Simulation summary

Compound & Space group & System & Method & Result \\
\hline
ZrFe$_5$Si$_3$ & P6$_3$/m & non-spin-polarized & r2SCAN meta-GGA & mass per unit volume 6.94 g/cm^3; cohesive energy (E$_{coh}$) 4.92 eV/atom; DOS(E$_F$) 0.991 per eV per atom \\
LaCoCuSi$_2$ & I$\bar{4}$m2 & - & r2SCAN meta-GGA & modulus of rigidity 80.3 GPa; E 195 GPa; Poisson ratio 0.22; mass per unit volume 6.28 g/cm^3; bulk modulus under hydrostatic loading 114 GPa; A$_U$ 0.33 \\